{"compound": "TiGeF6", "space_group": "Fm-3m", "method": "r2SCAN", "volumetric mass density [g/cm³]": 2.83, "energy above the convex hull of competing phases [meV per atom]": 51, "E_coh [eV per atom]": 4.76}
{"compound": "PdNbSi", "space_group": "P-62m", "method": "MACE-MPA-0 (machine-learned potential)", "formation energy [eV per atom]": -0.65}